1. tetragonal InMg2Nb in P4/mmm, Zn_In center, 1/8 substitution: PBEsol substitution energy 0.29 eV